DFT results

crystal; symmetry; system; theory; remark; result; expt.
Ti5Ru6Sb; Immm; (001) surface, 6.5 Å film; DFT-r2SCAN; -; work function 4.7 eV; -
BeSnPBi; Cc, #9; -; MACE-MPA-0 (machine-learned potential); -; volume 25 Å³ per atom; -
Zn₂PI; I4̄2d, #122; -; DFT-r2SCAN; -; "density 4.66 g/cm³; energy above competing phases -12 meV/atom; cohesive energy 2.35 eV/atom"; -
Fdd2 Y3Ge5(010) on P4/nmm TmOI(001); -; -; r2SCAN+rVV10; this method failed a lab check: work of separation; work of separation 0.28 J/m²; -
Nb₃TiO₆; R3̄, #148; -; DFT-r2SCAN; -; energy of formation -2.8 eV per atom; -
SrLaI5; P21/m; -; r2SCAN+rVV10; -; energy of formation -1.8 eV per atom; -
wurtzite BP; -; -; DFT-r2SCAN; -; "band gap's slope at 300 K -0.09 meV/K; band gap's zero point shift -68 meV; band gap's shift at 300 K -79 meV; band gap's change from 0 to 300 K -11 meV; mean electronic permittivity 8.70"; BP (zinc-blende, F-43m): electronic permittivity = 8.2
SrAg3Au; I4mm; -; DFT-r2SCAN; -; "states at the Fermi level per eV per atom of its element (Sr 4d) 0.60; states at the Fermi level per eV per atom of its element (Ag 4d) 0.051; states at the Fermi level per eV per atom of its element (Au 5d) 0.060"; -
SnAlMg₂; I4/mmm, #139; -; DFT (LDA); -; lowest optical phonon at the zone centre (negative if imaginary) 136.4 cm⁻¹; -
Ag₄SSe; P4mm, #99; Hg substituting for Ag (Hg_Ag), 1 in 16; LAK; -; "net spin moment of the cell 1 μB; largest spin moment on one atom 0.216 μB"; -
I4̄2d ZnSnSb₂(110) covered by P6₃/mmc Ti₂AlN(0001); -; -; r2SCAN+rVV10; this method failed a lab check: work of separation; work of separation 2.78 J/m²; -
C₁₄H₁₂CdO₇; Ima2, #46; -; r2SCAN+rVV10 shifted to the HSE06 gap; -; "refractive index at 589 nm (along a) 2.03; refractive index at 589 nm (along b) 1.61; refractive index at 589 nm (along c) 1.82"; -
NiMn₃Zr₂; P6₃/mmc, #194; -; DFT-r2SCAN; -; energy of formation -0.2 eV per atom; -
NdFe4P12; Im-3; -; DFT-r2SCAN; -; bulk modulus 165 GPa; -
Co₂YBaO₅; P1, #1; -; r2SCAN+U; -; "electrons per atom (filled shells, O 2p) 5.1; band centre from the Fermi level (filled shells, O 2p) -3.45 eV"; -
GeSiC₂; R3m, #160; +1.2% shear strain between [1-100] and [0001]; DFT-r2SCAN; -; calculated smallest direct gap 2.289 eV; -
hexagonal SmPO₄; -; -; DFT-r2SCAN; signs depend on the cell's orientation; Pockels coefficient (r41) -0.07 pm/V; -
SnInAuSe₃; Cmcm, #63; -; r2SCAN+rVV10; -; "field gradient Vzz (In) 8.02 ×10²¹ V/m²; field gradient's asymmetry (In) 0.17; quadrupole coupling size (In) 150 MHz; highest NQR line (In) 24.9 MHz; field gradient Vzz (Sn) 18.2 ×10²¹ V/m²; field gradient's asymmetry (Sn) 0.46"; -
Al₁₄Cu₃S₂₄; Cm, #8; -; DFT-r2SCAN; -; "states at the Fermi level per eV per atom of its element (Cu 3d) 0.87; states at the Fermi level per eV per atom of its element (Al 3p) 0.011; states at the Fermi level per eV per atom of its element (S 3p) 0.22"; -
Y₂CaO₄; Pnma, #62; at 300 K; DFT-r2SCAN; -; "lattice thermal conductivity 2.9 W/(m K); isotopically pure lattice thermal conductivity 3.0 W/(m K); lattice thermal conductivity in 100 nm grains 2.5 W/(m K); lattice thermal diffusivity 1.2 mm²/s; isochoric heat capacity 2.49 MJ/(m³ K); heat capacity weighted anharmonic linewidth percent of frequency 3.8"; -
Al₄Sr₅; C2/m, #12; -; DFT-r2SCAN; -; "width of hyperbolic range 0.00 eV; mean interband ε2 from 800 to 2500 nm 24"; -
WZn₂AgO₆; P1, #1; -; DFT-r2SCAN; -; "elastic constant (C45) 1.2 GPa; elastic constant (C46) -11.7 GPa; elastic constant (C56) -2.8 GPa"; -
CsSnSbTe3; P21/m; -; DFT-HSE06; -; calculated least direct gap 1.15 eV; -
Pb₂BaTe₃; P3̄m1, #164; -; DFT (LDA); -; volume 35 Å³ per atom; -